Computed values

Calculations on SrSiO3 (No. 33) (evaluated at temperature T = 300 K) with r2SCAN yield a frequency below which heat is carried in 100 nm grains (50%) of 60 cm-1 and a frequency below which heat is carried in 100 nm grains (90%) of 417 cm-1.
With r2SCAN, we obtain for La2MgPdO6 (No. 14) (evaluated at temperature T = 600 K) a frequency below which heat is carried in 100 nm grains (50%) of 62 cm-1 and a frequency below which heat is carried in 100 nm grains (90%) of 317 cm-1.
With r2SCAN, we obtain for alpha-LiGaO2 (evaluated at temperature T = 300 K) a frequency below which heat is carried in 100 nm grains (50%) of 149 cm-1 and a frequency below which heat is carried in 100 nm grains (90%) of 342 cm-1.
Calculations on Zn2GeS4 (No. 121) (evaluated at temperature T = 300 K) with r2SCAN yield a frequency below which heat is carried in 100 nm grains (50%) of 60 cm-1 and a frequency below which heat is carried in 100 nm grains (90%) of 93 cm-1.
Calculations on LaAlTeO6 (No. 163) (evaluated at temperature T = 300 K) with r2SCAN yield a frequency below which heat is carried in 100 nm grains (50%) of 87 cm-1 and a frequency below which heat is carried in 100 nm grains (90%) of 270 cm-1.
With r²SCAN+rVV10, we obtain for Ca4Bi2Te (No. 122) (evaluated at temperature T = 600 K) a frequency below which heat is carried in 100 nm grains (50%) of 37 cm-1 and a frequency below which heat is carried in 100 nm grains (90%) of 73 cm-1.